Simulation summary

- WCo2Ni (No. 123): LDA mean Fermi velocity 2.375 10⁵ m/s
- WMoRh2 (No. 25): HSEsol (remark: doubtful) mean Fermi velocity 6.099 10⁵ m/s
- L10 NiFe (No. 123), (110) in-plane biaxial strain of +1.5%: vdW-DF2 (remark: doubtful) mean Fermi velocity 4.172 10⁵ m/s
- ZrPdHg2 (No. 123): r²SCAN (remark: doubtful) mean Fermi velocity 4.149 10⁵ m/s